AlVMoO6 (P42nm) (at 300 K) was studied in r2SCAN+U, where its force from third-order IFCs as % of that from second-order IFCs at classical thermal displacements equals 13, its percentage contribution of four-phonon processes to the scattering of heat-carrying phonons equals 10 and its wave-like tunneling share of κ$_{L}$ in percent equals 12.
Y$_{2}$Pt$_{3}$Sn$_{5}$ (Ibam) was studied in r²SCAN, where its average Bader volume per Y atom equals 17.9 Å^3, its average Bader volume per Pt atom equals 26.1 Å^3 and its average Bader volume per Sn atom equals 22.7 Å^3.